With revPBE, we obtain for HfCr2 in Fd-3m a unit cell volume of 363.1 Å³, a number of atoms in the cell of 24 and a volume per atom of 15.13 Å³.
Calculations on M'-YTaO4 in P2/c with PET-MAD-S 1.6+D3(BJ) (machine-learned potential) yield a unit cell volume of 145.7 Å³ and a number of atoms in the cell of 12.
With SCAN, we obtain for cubic ScNbW4 in F-43m a unit cell volume of 419.9 Å³ and a number of formula units Z of 4.
Calculations on tetragonal WNbGeSi3 in P4mm with r²SCAN yield a cell volume of 86.23 Å³, a number of atoms in the cell of 6 and a volume per atom of 14.37 Å³.
Calculations on tetragonal Cu2NI in I-4m2 with GGA-PBE yield a unit cell volume of 167.0 Å³, a number of formula units Z of 2 and a volume per atom of 20.87 Å³.
With SevenNet-l3i5 (machine-learned potential), we obtain for CrNi3Se2S2 in Cmm2 a unit cell volume of 285.6 Å³, a number of atoms in the cell of 16 and a volume per atom of 17.85 Å³.
Calculations on monoclinic NpPuO5 in C2/c with r²SCAN+U yield a cell volume (28 atoms) of 450.8 Å³.
Calculations on hcp Ag in P63/mmc with GGA-PBE yield a unit cell volume (2 atoms) of 35.78 Å³ and a volume per atom of 17.89 Å³.
Calculations on orthorhombic Ga5BSb6 in Pmm2 with GGA-PBEsol yield a cell volume V of 317.9 Å³ and a number of formula units Z of 1.
With r²SCAN, we obtain for orthorhombic ZrSn3O8 in Pmmm a unit cell volume (Z = 2) of 295.2 Å³.
Calculations on hexagonal TaP in P63/mmc with LDA yield a unit cell volume of 73.67 Å³ and a number of atoms in the cell of 4.
Calculations on orthorhombic Rb2K2O(O2) in Cmmm with r²SCAN+rVV10 yield a conventional cell volume (14 atoms) of 360.5 Å³.
Calculations on delafossite PdCrO2 with revPBE yield a volume of the unit cell (hexagonal axes, 12 atoms) of 139.6 Å³.
Calculations on rhombohedral LaY4 in R-3m with r²SCAN yield a unit cell volume (hexagonal axes) of 508.8 Å³ and a number of formula units Z of 3.
Calculations on tetragonal Li2Au in I4/mcm with GGA-PBEsol yield a cell volume (12 atoms) of 210.1 Å³.
With PW91, we obtain for rocksalt InN in Fm-3m a unit cell volume of 103.5 Å³, a number of atoms in the cell of 8 and a volume per atom of 12.94 Å³.